PdAgZn (I4mm) by LDA => N(E) within ~0.2 eV of EF 0.257 states/eV per atom, ⟨vF⟩ 9.676 10⁵ m/s
Ti₃V₃Ir₂ (R32) by r2SCAN+rVV10 => N(E) within ~0.2 eV of EF 0.816 states/eV per atom
ScTaCoSi₂ (C2/m), +2% (010) biaxial strain, out-of-plane dimension fixed by PBEsol => N(E) within ~0.2 eV of EF 0.711 states/eV per atom, E(ε) − E(0) 14.14 meV per atom, avg. in-plane stress (+ = tension) 7.526 GPa
WIrNi4 (F-43m), -1.5% biaxial strain in the (001) plane by WC => N(E) within ~0.2 eV of EF 1.037 states/eV per atom
La₂Co₂AlSi (P4mm) by N12 => N(E) within ~0.2 eV of EF 0.705 states/eV per atom
Zr₂SiC (P6₃/mmc) by r2SCAN => N(E) within ~0.2 eV of EF 0.359 states/eV per atom
ZrAgAl (P6̄m2), ε = +1.5% along [0001], all other strain components zero by LAK => N(E) within ~0.2 eV of EF 0.550 states/eV per atom, ⟨vF⟩ 4.197 10⁵ m/s, E(ε) − E(0) 1.825 meV per atom, σ_uniaxial (tensile > 0) 2.120 GPa
Ru2NiAl3 (P4/mmm), +0.8% uniaxial strain along [001] by PBEsol => N(E) within ~0.2 eV of EF 0.560 states/eV per atom, E(ε) − E(0) 0.502 meV per atom, σ_uniaxial (tensile > 0) 1.998 GPa
Cr₃C₂ (Cmcm) by LDA => N(E) within ~0.2 eV of EF 0.723 states/eV per atom
ZrSnSe2Te2 (P-3m1), -3% biaxial strain in the (0001) plane by LDA => N(E) within ~0.2 eV of EF 0.398 states/eV per atom
Co₃Al (P6̄m2) by r2SCAN => N(E) within ~0.2 eV of EF 0.719 states/eV per atom, ⟨vF⟩ 3.070 10⁵ m/s, near-EF spin polarization -49.30 %, highest spin magnetic moment among all atomic sites 1.887 μB
Ir₄CuZnGa₂ (P4/mmm) by r2SCAN => N(E) within ~0.2 eV of EF 0.552 states/eV per atom
MoCo4Al5 (P4/mmm), -2% biaxial strain in the (100) plane by PBEsol (remark: doubtful: the average over energy may be far from the value at the Fermi level itself, and can even change the other way) => N(E) within ~0.2 eV of EF 0.610 states/eV per atom
Zr₂Si (I4/mcm), -1.6% equibiaxial strain in (001) by PBEsol => N(E) within ~0.2 eV of EF 0.551 states/eV per atom, E(ε) − E(0) 7.877 meV per atom, avg. in-plane stress (+ = tension) -4.056 GPa
Sr2NiGe2 (C2/m), (010) surface, 6.4 Å film by r2SCAN+SOC => N(E) within ~0.2 eV of EF 0.711 states/eV per atom
InGa₃Sb₃As (Cm) by PBEsol+D3(BJ) => N(E) within ~0.2 eV of EF 0.040 states/eV per atom
Sr₄Ga₃Ge (Pmm2) by r2SCAN => N(E) within ~0.2 eV of EF 0.669 states/eV per atom
TaNb2Si6 (C222) by HISS => N(E) within ~0.2 eV of EF 0.278 states/eV per atom
TiCr₂Mn (F4̄3m) by AM05 => N(E) within ~0.2 eV of EF 0.667 states/eV per atom, ⟨vF⟩ 4.074 10⁵ m/s
B4P2NSb (P3m1) by r2SCAN => N(E) within ~0.2 eV of EF 0.146 states/eV per atom
SrPt₂Ga₃ (P6/mmm) by WC => N(E) within ~0.2 eV of EF 0.585 states/eV per atom
Ru₃IrGeSi₃ (R3) by PBEsol => N(E) within ~0.2 eV of EF 0.633 states/eV per atom
TiC (P6₃/mmc) by SCAN => N(E) within ~0.2 eV of EF 0.239 states/eV per atom, ⟨vF⟩ 4.463 10⁵ m/s
TaB (Fm3̄m), at the lattice parameters of TaC by HSE06 => N(E) within ~0.2 eV of EF 0.132 states/eV per atom, polycrystalline shear modulus in the Voigt-Reuss-Hill approximation 221.9 GPa, E_Hill 555.4 GPa, stiffness matrix element C11 830.1 GPa, stiffness matrix element C12 143.6 GPa, stiffness matrix element C44 164.5 GPa
TiS₂ (P4₂/mnm) by optB86b-vdW => N(E) within ~0.2 eV of EF 0.132 states/eV per atom
(110) Y₃PdCu₂ surface (P4/mmm), d_slab = 4.9 Å by PBEsol => N(E) within ~0.2 eV of EF 0.928 states/eV per atom
CrFe₃Sb₄ (P3̄m1) by HSE06 => N(E) within ~0.2 eV of EF 0.502 states/eV per atom, near-EF spin polarization -30.68 %, highest spin magnetic moment among all atomic sites 3.528 μB
LaAg₃Al (Cm) by HSE06 => N(E) within ~0.2 eV of EF 0.384 states/eV per atom
Zr₄AlN₃ (Pm3̄m) by r2SCAN => N(E) within ~0.2 eV of EF 0.352 states/eV per atom
(100) Fe₄Pt₄Ni surface (I4/mmm), d_slab = 16.1 Å by LDA => N(E) within ~0.2 eV of EF 1.105 states/eV per atom, near-EF spin polarization -51.02 %, highest spin magnetic moment among all atomic sites 2.994 μB
Sc₂Ni₂Zn (Immm), 2 GPa by r2SCAN => N(E) within ~0.2 eV of EF 0.590 states/eV per atom
SbBSe (R3̄m) by r2SCAN+rVV10 => N(E) within ~0.2 eV of EF 0.127 states/eV per atom